Formula	Symmetry	Case	Functional	Remark	Magnetic moment [μB/atom]
YbFe$_{2}$Ge$_{2}$	I4/mmm	spins alternating (001) planes	PBEsol+SOC	4f moments left out	0.00
Co$_{4}$FePtNi$_{12}$	P-1	+2% uniaxial strain along [100]	HSE12	-	1.22
Ba$_{6}$ScTaTc$_{4}$O$_{18}$	P6$_{3}$mc	-	r2SCAN meta-GGA	-	0.00
LaSc$_{2}$Zr	R3m	-	r2SCAN meta-GGA	-	0.00
Ti2NbO6	P-31m	-	r2SCAN+rVV10	-	0.11
ZnBeSi$_{2}$N$_{4}$	I-4	-	HSE06 hybrid DFT	-	0.00
Ba$_{2}$BiTe	Cmcm	-	r2SCAN+rVV10	-	0.00
LaY$_{2}$Pt$_{3}$Sb$_{3}$	P3m1	-	r2SCAN meta-GGA	-	0.00
YSc5Pd4	P4/mmm	-	r2SCAN meta-GGA	-	0.00
CsCeCr2O8	C2/m	-	r2SCAN+U	-	0.08
GaRuF$_{6}$	R-3	-	r2SCAN meta-GGA	-	0.12
Ba$_{3}$Ru$_{4}$Sn$_{13}$	Pm-3n	-	r2SCAN meta-GGA	-	0.00